Computed values

## AgCu2AsTe4 (space group I-42m)
PBEsol results
cell volume: 435.8 Å³
number of atoms in the cell: 16

## TaHf2Si2 (space group P4/mbm, tetragonal)
r2SCAN results
cell volume (Z = 2): 170.7 Å³

## Be4RbAs3 (space group P4/mmm, tetragonal)
GAM results
cell volume: 147.1 Å³
number of formula units Z: 1

## MnFeCo4Ni2 (space group P3m1)
MEAM (force field) results
cell volume: 90.10 Å³
number of formula units Z: 1

## TiSnPb2O6 (space group P4mm, tetragonal)
r2SCAN results
cell volume: 132.6 Å³
number of atoms in the cell: 10

## BaMg5Ge2 (space group Immm)
r2SCAN results
cell volume (16 atoms): 388.2 Å³

## LaSrPSe (space group R3m, rhombohedral)
r2SCAN results
cell volume (hexagonal axes): 355.0 Å³
number of formula units Z: 3
volume per atom: 29.59 Å³

## GaAg2Ba (space group R-3m, rhombohedral)
SevenNet-l3i5 (machine-learned potential) results
cell volume (hexagonal axes, Z = 3): 326.4 Å³

## rutile-type IrO2
r2SCAN results
cell volume (Z = 2): 63.66 Å³

## Au2PtMg3 (space group P4/mmm, tetragonal)
PBEsol results
cell volume: 99.73 Å³
number of formula units Z: 1

## Zr3Mg2F15 (space group P2/m, monoclinic)
r2SCAN results
cell volume (Z = 1): 345.8 Å³

## Ti5Hg3Br10 (space group Cm, monoclinic)
rev-vdW-DF2 results
cell volume (Z = 2): 1003 Å³